DFT results

tetragonal KAg₂CuO₄ (P4/mmm, No. 123)
functional: DFT-r2SCAN
unit cell volume (Z = 1): 124.4 Å³